Calculated properties

With r²SCAN+rVV10, we obtain for HgIn<sub>2</sub>Te<sub>2</sub> (R-3m) a D<sub>calc</sub> of 6.17 g/cm^3, a signed distance to the hull of all other phases (positive above) of 102 meV/atom and a cohesive energy E<sub>c</sub> of 2.46 eV per atom.
Calculations on Ga<sub>2</sub>HfO<sub>5</sub> (Cmcm) with r2SCAN yield a D<sub>calc</sub> of 6.89 g/cm^3, a signed distance to the hull of all other phases (positive above) of 90 meV/atom and a cohesive energy E<sub>c</sub> of 5.91 eV per atom.
Calculations on CaTiNb2N5 (Cmcm) with r2SCAN yield a D<sub>calc</sub> of 5.57 g/cm^3, a cohesive energy E<sub>c</sub> of 6.26 eV per atom and an electronic DOS g(E<sub>F</sub>) of 0.145 per eV per atom.
Calculations on Fe2P-type Pt<sub>2</sub>Ge with r2SCAN yield a D<sub>calc</sub> of 16.55 g/cm^3, a signed distance to the hull of all other phases (positive above) of 69 meV/atom, a cohesive energy E<sub>c</sub> of 5.42 eV per atom and an electronic DOS g(E<sub>F</sub>) of 0.19 per eV per atom.
Calculations on CaYIr<sub>3</sub>Ga (R3m) with r2SCAN yield a D<sub>calc</sub> of 12.07 g/cm^3, a signed distance to the hull of all other phases (positive above) of 23 meV/atom, a cohesive energy E<sub>c</sub> of 5.81 eV per atom and an electronic DOS g(E<sub>F</sub>) of 0.68 per eV per atom.
Calculations on BaZn<sub>4</sub>GeAs<sub>2</sub> (P4/mmm) with r2SCAN yield a D<sub>calc</sub> of 6.13 g/cm^3, a cohesive energy E<sub>c</sub> of 2.66 eV per atom and an electronic DOS g(E<sub>F</sub>) of 0.107 per eV per atom.
Calculations on a-SiAlO<sub>x</sub>N<sub>y</sub> (Si:Al = 82:18, O:N = 62:38) with a learned potential yield a mass density ρ<sub>m</sub> of 2.673 g/cm^3, a number density n of 80.11 atoms/nm³ and a mean cation coordination number of 4.023.
Calculations on MnFe<sub>6</sub>Ga (P-6m2) with r2SCAN yield a D<sub>calc</sub> of 7.87 g/cm^3, a signed distance to the hull of all other phases (positive above) of 118 meV/atom, a cohesive energy E<sub>c</sub> of 4.21 eV per atom and an electronic DOS g(E<sub>F</sub>) of 0.67 per eV per atom.
With r2SCAN, we obtain for Fe<sub>0.67</sub>Ti<sub>0.19</sub>Zr<sub>0.14</sub> metallic glass (remark: a learned potential made the glass; some cells are partly ordered) a material density of 6.89 g/cm^3.
With r²SCAN+rVV10, we obtain for GeSi<sub>2</sub>Te<sub>5</sub> (C2/m) a D<sub>calc</sub> of 4.95 g/cm^3, a signed distance to the hull of all other phases (positive above) of 137 meV/atom, a cohesive energy E<sub>c</sub> of 3.22 eV per atom and an electronic DOS g(E<sub>F</sub>) of 0.11 per eV per atom.
With r2SCAN, we obtain for V<sub>5</sub>Ge (P-3c1) a D<sub>calc</sub> of 6.82 g/cm^3, a signed distance to the hull of all other phases (positive above) of -13 meV/atom, a cohesive energy E<sub>c</sub> of 4.82 eV per atom and an electronic DOS g(E<sub>F</sub>) of 1.30 per eV per atom.
Calculations on a-Ge<sub>0.28</sub>Te<sub>0.6</sub>Se<sub>0.12</sub> with r²SCAN+rVV10 (remark: a learned potential made the glass) yield a material density of 5.22 g/cm^3.
With r2SCAN, we obtain for NiRhAs (P4/nmm) a D<sub>calc</sub> of 10.01 g/cm^3, a signed distance to the hull of all other phases (positive above) of -40 meV/atom, a cohesive energy E<sub>c</sub> of 4.75 eV per atom and an electronic DOS g(E<sub>F</sub>) of 0.14 per eV per atom. When it is measured, the density is 10.09 g/cm³ (zaccariniite, Cu2Sb type, synthetic, directly measured).
With r2SCAN, we obtain for CoPt<sub>2</sub>Zn (P4/mmm) a D<sub>calc</sub> of 15.37 g/cm^3, a cohesive energy E<sub>c</sub> of 4.74 eV per atom and an electronic DOS g(E<sub>F</sub>) of 0.382 per eV per atom.
Calculations on V6SiN7 (R-3m) with r2SCAN yield a D<sub>calc</sub> of 6.09 g/cm^3, a signed distance to the hull of all other phases (positive above) of 155 meV/atom, a cohesive energy E<sub>c</sub> of 5.90 eV per atom and an electronic DOS g(E<sub>F</sub>) of 0.26 per eV per atom.
With PBEsol, we obtain for Na<sub>2</sub>LaInSe<sub>4</sub> (P2/m) a D<sub>calc</sub> of 4.941 g/cm^3, an average nearest-neighbour interatomic distance of 2.887 Å, a length of lattice vector a of 7.138 Å, a b lattice parameter of 4.148 Å, a lattice constant c of 7.398 Å and a lattice angle β of the conventional cell of 109.2 deg.
Calculations on Ta2V3Ru (P-3m1) with r²SCAN+rVV10 yield a D<sub>calc</sub> of 11.66 g/cm^3, a signed distance to the hull of all other phases (positive above) of 160 meV/atom, a cohesive energy E<sub>c</sub> of 6.52 eV per atom and an electronic DOS g(E<sub>F</sub>) of 1.08 per eV per atom.
With r2SCAN, we obtain for Sr<sub>2</sub>Pt<sub>4</sub>Ge<sub>3</sub>P (P-4m2) a D<sub>calc</sub> of 10.3 g/cm^3.
Calculations on AgPtTe4 (P2/m) with r2SCAN yield a D<sub>calc</sub> of 8.43 g/cm^3, a signed distance to the hull of all other phases (positive above) of 39 meV/atom, a cohesive energy E<sub>c</sub> of 3.14 eV per atom and an electronic DOS g(E<sub>F</sub>) of 0.42 per eV per atom.
Calculations on Mo2RuAl4B2 (Pmmm) with r2SCAN yield a D<sub>calc</sub> of 6.31 g/cm^3, a signed distance to the hull of all other phases (positive above) of 78 meV/atom, a cohesive energy E<sub>c</sub> of 5.42 eV per atom and an electronic DOS g(E<sub>F</sub>) of 0.26 per eV per atom.
Calculations on kusachiite (copper bismuth oxide) with r2SCAN yield a D<sub>calc</sub> of 8.58 g/cm^3, a signed distance to the hull of all other phases (positive above) of -25 meV/atom and a cohesive energy E<sub>c</sub> of 3.99 eV per atom. Experiment gives it a density of 8.64 g/cm³ (kusachiite, X-ray density).
Calculations on Y<sub>2</sub>MgNi<sub>2</sub> (P4/mbm) with r2SCAN yield a D<sub>calc</sub> of 5.25 g/cm^3, a signed distance to the hull of all other phases (positive above) of 2 meV/atom, a cohesive energy E<sub>c</sub> of 4.17 eV per atom and an electronic DOS g(E<sub>F</sub>) of 0.72 per eV per atom.
Calculations on a-Sn<sub>0.39</sub>Zn<sub>0.39</sub>Ga<sub>0.22</sub>O<sub>1.5</sub> with r²SCAN+rVV10 (remark: a learned potential made the glass) yield a material density of 6.06 g/cm^3.
Calculations on ZrFeCoAl (F-43m) with r2SCAN yield a D<sub>calc</sub> of 6.82 g/cm^3.